compound & symmetry & theory & lowest optical-branch frequency at the BZ center (negative for an imaginary mode) [1/cm] \\
\hline
AlMgY2 & P4/mmm & HSE06 & 113.7 \\